Q: What does SevenNet-l3i5+D3(BJ) (machine-learned potential) give for O8ScTaZr2 (I-4)?
A: The volume of the conventional unit cell is 269.7 Å³ and the number of formula units Z is 2.

Task: estimate the r²SCANh result for Ir6O36Sc17Y (P1).
Answer: volume of the conventional unit cell (60 atoms) 705.6 Å³

Q: What does r2SCAN give for BiLiSr (Pnma)?
A: The volume of the conventional unit cell (12 atoms) is 348.4 Å³.

Q: What does PBEsol+U give for Pd2Si2Sr (P4/nmm)?
A: The volume of the conventional unit cell is 181.0 Å³ and the number of atoms in the cell is 10.

Q: What does r2SCAN give for Co6FeTi5 (Immm)?
A: The volume of the conventional unit cell is 312.2 Å³ and the number of formula units Z is 2.

Task: estimate the HSE06 result for HgMg3S2Te2 (P3m1).
Answer: volume of the conventional unit cell (8 atoms) 227.0 Å³

Q: What does PBEsol give for CaLa8Sc7O24 (P-1)?
A: The volume of the conventional unit cell (Z = 1) is 532.0 Å³ and the volume per atom is 13.30 Å³.

Q: What does r²SCAN+D4 give for BaCaIn2Al2Te8 (P422)?
A: The volume of the conventional unit cell is 493.2 Å³, the number of formula units Z is 1 and the volume per atom is 35.23 Å³.

Q: What does optB88-vdW give for Hf2Te8TiZr (P2/m)?
A: The volume of the conventional unit cell is 358.7 Å³, the number of formula units Z is 1 and the volume per atom is 29.89 Å³.

Q: What does r2SCAN give for antifluorite rubidium(I) oxide?
A: The volume of the conventional unit cell is 308.8 Å³ and the number of formula units Z is 4.

Task: estimate the PET-OMat-S (machine-learned potential) result for SSeZr (Imma).
Answer: volume of the conventional unit cell 606.0 Å³, number of atoms in the cell 24 and volume per atom 25.25 Å³

Task: estimate the r2SCAN result for rhenium diboride (Pmmn).
Answer: volume of the conventional unit cell 55.06 Å³, number of formula units Z 2 and volume per atom 9.177 Å³

Q: What does SevenNet-0 (machine-learned potential) give for CoCuIrSn (F-43m)?
A: The volume of the conventional unit cell (Z = 4) is 229.3 Å³.

Q: What does PET-OMat-S (machine-learned potential) give for Cu2H6Li (P321)?
A: The volume of the conventional unit cell is 63.81 Å³, the number of atoms in the cell is 9 and the volume per atom is 7.090 Å³.

Task: estimate the WC result for TaAu (Cmme).
Answer: volume of the conventional unit cell 139.7 Å³, number of formula units Z 4 and volume per atom 17.46 Å³

Q: What does LDA give for GeO4Ti (Cmmm)?
A: The volume of the conventional unit cell (12 atoms) is 116.3 Å³.

Task: estimate the PET-OMat-S (machine-learned potential) result for BaSr3TiCoO8 (Amm2).
Answer: volume of the conventional unit cell 388.4 Å³ and number of formula units Z 2

Q: What does r2SCAN give for Zn4Be3Si3O13 (P-43n)?
A: The volume of the conventional unit cell (Z = 2) is 497.3 Å³.

Task: estimate the PBEsol result for Li3S3SbTe (R3m).
Answer: volume of the conventional unit cell (hexagonal axes) 711.5 Å³, number of formula units Z 3 and volume per atom 29.64 Å³

Q: What does PET-OMat-S (machine-learned potential) give for CrH3K (Pm-3m)?
A: The volume of the conventional unit cell is 59.23 Å³ and the number of formula units Z is 1.

Q: What does PBEsol give for AgAsCa (P-6m2)?
A: The volume of the conventional unit cell (3 atoms) is 67.11 Å³.

Task: estimate the r²SCAN+rVV10 result for HNiO2 (Pmn21).
Answer: volume of the conventional unit cell (Z = 2) 64.24 Å³

Q: What does MS-PBEl give for AgScSe2 (I-42d)?
A: The volume of the conventional unit cell is 451.0 Å³ and the number of atoms in the cell is 16.

Task: estimate the optB88-vdW result for CdPt5 (P4/mmm).
Answer: volume of the conventional unit cell (6 atoms) 97.80 Å³ and volume per atom 16.30 Å³

Q: What does r²SCAN+rVV10 give for AgF6Ru (R-3)?
A: The volume of the conventional unit cell (hexagonal axes, 24 atoms) is 332.4 Å³.

Q: What does PET-MAD-S 1.6 (machine-learned potential) give for wolframite-type indium orthovanadate (P2/c)?
A: The volume of the conventional unit cell (12 atoms) is 131.9 Å³ and the volume per atom is 10.99 Å³.

Q: What does PBEsol give for Hf5Ta4 (P-3m1)?
A: The volume of the conventional unit cell is 177.0 Å³ and the number of formula units Z is 1.

Q: What does PBEsol give for GePd2Si (P2_1/m)?
A: The volume of the conventional unit cell is 121.5 Å³ and the number of formula units Z is 2.

Q: What does SevenNet-0 (machine-learned potential) give for FePt6V2 (P-62m) (remark: not the ground state)?
A: The volume of the conventional unit cell is 131.4 Å³, the number of atoms in the cell is 9 and the volume per atom is 14.60 Å³.

Task: estimate the MACE-MPA-0 (machine-learned potential) result for ScSeTe (Cmcm).
Answer: volume of the conventional unit cell (12 atoms) 326.3 Å³

Task: estimate the r2SCAN result for LuPd7 (Fm-3m).
Answer: volume of the conventional unit cell (32 atoms) 502.7 Å³

Q: What does HSE06 give for Hf3Zr3Ga2O2 (Cm)?
A: The volume of the conventional unit cell is 331.2 Å³, the number of atoms in the cell is 20 and the volume per atom is 16.56 Å³.